First-principles data

Rb2HCl in R-3m by r2SCAN+rVV10 -> hole mass (in the ab plane) 5.1 m_e
Rb<sub>2</sub>Ca<sub>2</sub>BiP in #99 by r2SCAN+rVV10 -> hole mass (in the ab plane) 1.3 m_e
SrTiO<sub>3</sub> in #99 by r2SCAN meta-GGA -> hole mass (in the ab plane) 1.3 m_e, hole mass (along c) 4.2 m_e
RbLuMnTe3 in Cmcm by r2SCAN+rVV10 -> hole mass (along a) 0.33 m_e, hole mass (along c) 1.9 m_e, hole mass (along b) 2.2 m_e